DFT results

Crystal	Space group	Method	Total spin moment per formula unit [μB]
cesium potassium nickel arsenide Cs$_2$K$_3$NiAs$_2$	P6$_3$/mmc	r2SCAN+rVV10	0.00
Fe5Si	Cmmm	MVS	12.29
EuTeO$_3$Cl	Pnma	DFT-r2SCAN	6.0
lutetium copper magnesium sulfide Lu$_2$Cu$_2$MgS$_5$	Cmcm	r2SCAN+rVV10	0.00